Simulation summary

Task: estimate the r2SCAN result for Au5GaSn4 (P1).
Answer: average volume of gold atoms by Bader partitioning 23.2 Å³, average volume of gallium atoms by Bader partitioning 14.1 Å³ and average volume of tin atoms by Bader partitioning 20.8 Å³

Q: What does r2SCAN+rVV10 give for NbRb3S4 (Pnma)?
A: The average volume of rubidium atoms by Bader partitioning is 28.6 Å³, the average volume of niobium atoms by Bader partitioning is 14.3 Å³ and the average volume of sulfur atoms by Bader partitioning is 37.8 Å³.

Task: estimate the r2SCAN+rVV10 result for Bi3LaCa3 (P213).
Answer: average volume of calcium atoms by Bader partitioning 15.9 Å³, average volume of lanthanum atoms by Bader partitioning 25.6 Å³ and average volume of bismuth atoms by Bader partitioning 51.4 Å³

Q: What does r2SCAN give for HfAuZn3 (Pnma)?
A: The average volume of hafnium atoms by Bader partitioning is 16.7 Å³, the average volume of gold atoms by Bader partitioning is 21.7 Å³ and the average volume of zinc atoms by Bader partitioning is 15.0 Å³.

Task: estimate the r2SCAN result for SrIn2Ga2 (I4/mmm).
Answer: average volume of strontium atoms by Bader partitioning 21.0 Å³, average volume of indium atoms by Bader partitioning 26.8 Å³ and average volume of gallium atoms by Bader partitioning 24.4 Å³

Task: estimate the r2SCAN result for CeI2O6F2 (Pna21).
Answer: average volume of cerium atoms by Bader partitioning 14.5 Å³, average volume of iodine atoms by Bader partitioning 17.5 Å³, average volume of oxygen atoms by Bader partitioning 15.0 Å³ and average volume of fluorine atoms by Bader partitioning 13.9 Å³

Task: estimate the r2SCAN result for BaAu5 (P6/mmm).
Answer: average volume of barium atoms by Bader partitioning 25.3 Å³ and average volume of gold atoms by Bader partitioning 21.6 Å³

Q: What does r2SCAN give for Sc5MgIr6 (Immm)?
A: The average volume of scandium atoms by Bader partitioning is 9.3 Å³, the average volume of magnesium atoms by Bader partitioning is 5.1 Å³ and the average volume of iridium atoms by Bader partitioning is 23.9 Å³.